First-principles data

C18H14O2Se2 (space group P-1, triclinic) by rVV10 (remark: without LO-TO splitting) -> highest zone-center phonon frequency 3104 cm-1
Na3CmI6 (space group C2, monoclinic) by r2SCAN+rVV10 -> electron density of states mass 21 m_e, effective density of conduction states at 300 K 2.4e+21 per cm³, distance to the next conduction band of its spin 0.07 eV, distance to the conduction bottom of the other spin 0.77 eV, hole mass 1.5 m_e, hole density of states mass 1.3 m_e
K2MnBr4 (space group P2_1/m, monoclinic) by r2SCAN+U+rVV10 -> mean spins with what they induce (Mn) 5 μB
Zr3O (space group P6_322, hexagonal) by r2SCAN -> formation energy -1.52 eV/atom
Au3Cu3P2S8 (space group P1, triclinic) by PBEsol+D3 -> mean electron effective mass 0.78 m_e
ScZrRuPt (space group F-43m, cubic), (001) in-plane biaxial strain of +1% by HSE06 -> lowest optical phonon at the zone centre (negative if imaginary) 111.2 cm⁻¹
SrGa2O4 (space group Pnma) by r2SCAN -> lowest optical phonon at the zone centre (negative if imaginary) 85.96 cm⁻¹
Ti2Co2SiGe (space group P2_1/m, monoclinic), superlattice with a 2 + 2 repeat by rSCAN -> density of states within about 0.4 eV of the Fermi level 0.720 states/eV per atom
NaGd4S5 (space group Immm) by Boltzmann equation in r2SCAN -> share of the lattice thermal conductivity that is tunnelling between modes at 300 K by the Boltzmann equation in r2SCAN 0.50 %, mean width of the phonons, as a share of their frequency, at 300 K by the Boltzmann equation in r2SCAN 0.64 %
NH4(HF)3F (space group R3c, rhombohedral) by r2SCAN+rVV10 -> gap slope with pressure 140 meV/GPa, theoretical gap slope with log volume -2.81 eV, theoretical least direct gap slope with log volume -2.81 eV, hydrostatic bulk modulus 20.0 GPa
Ca3Al2As4 (space group C2/c, monoclinic), O on the As site, Wyckoff position 8f (0.15, 0.09, 0.94) by r2SCAN with HSE06 band edges (remark: further charges may be stable) -> transition level above valence band (+1/-1) 1.21 eV, transition level below conduction band (+1/-1) 0.52 eV
RuB2 (001) on Ba2PbO4 (110) by r2SCAN+rVV10 with HSE06 band edges (remark: this method failed a lab check: a barrier's change between two metals on one substrate) -> electron barrier 0.0963 eV, hole barrier 2.31 eV
Cu2Mo(NH3)4(CN)8 (space group Fdd2) by r2SCAN+rVV10 -> formation energy 0.02 eV/atom
α-bismuth niobate, n-type conduction by HSE06 with spin–orbit coupling -> Seebeck coefficient at 600 K (doping 1e+18 per cm³) -732 μV/K, Seebeck coefficient at 600 K (doping 1e+19 per cm³) -534 μV/K, Seebeck coefficient at 600 K (doping 1e+20 per cm³) -337 μV/K, Seebeck coefficient at 600 K (doping 1e+21 per cm³) -150 μV/K
AlO2H (100) on top of Al5C3N (0001) by r2SCAN+rVV10 -> work of separation 0.910 J/m², shortest distance across 1.10 Å, interface dipole -1.16 eV
SrV4O10 (space group Cm, monoclinic) by r2SCAN+U and HSE06 -> static dielectric constant 21.2